Simulation summary

According to r2SCAN+U, NiMg2F6 (space group #136) has a phonon cutoff frequency of 596 1/cm, a maximum longitudinal phonon frequency at the Gamma point of 596 1/cm, a mean phonon frequency of 314 1/cm, a Debye temperature θD from the average phonon frequency of 603 K, a largest gap in the vibrational density of states (VDOS) of 0 1/cm and a zero-point energy (ZPE) of 58.5 meV/atom.